{"formula": "Pd2RhMg3Sc3", "sg": "P-62m", "xc": "r2SCAN meta-GGA", "net magnetic moment [μB per formula unit]": 0.00}